CrCs2NiSe4 (C2/c) by r²SCAN+rVV10 -> distance to the next valence band of its spin 0.01 eV
Sr2GdPaO6 (Fm-3m) by r2SCAN -> distance to the next valence band of its spin 0.00 eV
F5FeSr (C2/c) by r²SCAN+U -> distance to the next valence band of its spin 0.74 eV
Cl6Li2Np (P42/mnm) by r2SCAN -> distance to the next valence band of its spin 0.00 eV
CmSF (P4/nmm) by r2SCAN -> distance to the next valence band of its spin 0.00 eV
O4RuSr (I41/amd) by r2SCAN -> distance to the next valence band of its spin 0.00 eV
Ag2Br8KNp (P-1) by r²SCAN+rVV10 -> distance to the next valence band of its spin 0.06 eV
pyrochlore In2O7Ru2 by r2SCAN -> distance to the next valence band of its spin 0.28 eV
AlCuO6Te (P42nm) by r2SCAN -> distance to the next valence band of its spin 0.37 eV
AmO4Sb (P21/c) by r2SCAN -> distance to the next valence band of its spin 0.00 eV
cobalt pyroarsenate (P-1) by r²SCAN+U -> distance to the next valence band of its spin 0.04 eV
rubidium copper trichloride (Pbcn) by r²SCAN+rVV10 -> distance to the next valence band of its spin 0.00 eV
double perovskite EuO6RuSr2 by r2SCAN -> distance to the next valence band of its spin 0.06 eV
CaMn2O4 (Cmcm) by r²SCAN+U -> distance to the next valence band of its spin 0.00 eV
F6NaPdTl (P42nm) by r2SCAN -> distance to the next valence band of its spin 0.00 eV
CrGd2MgO6 (P-1) by r²SCAN+U -> distance to the next valence band of its spin 0.03 eV
C7H7MnN7O (Cc) by r²SCAN+rVV10 -> distance to the next valence band of its spin 0.15 eV
Fe4Li8O11 (P1) by r²SCAN+U -> distance to the next valence band of its spin 0.04 eV
Ca2Na3O6U (C2/m) by r²SCAN+U -> distance to the next valence band of its spin 1.48 eV, distance to the valence top of the other spin 1.40 eV
Cl2Cu5O12Se4 (P21/c) by r2SCAN -> distance to the next valence band of its spin 0.07 eV
Li3PuS4 (P2/c) by r2SCAN -> distance to the next valence band of its spin 0.01 eV
Br4ClPd (P-1) by r²SCAN+rVV10 -> distance to the next valence band of its spin 0.00 eV
CsCuCdCl6 (P312) by r²SCAN+rVV10 -> distance to the next valence band of its spin 0.00 eV
CoNa2O8Se2 (P-1) by r²SCAN+U -> distance to the next valence band of its spin 0.12 eV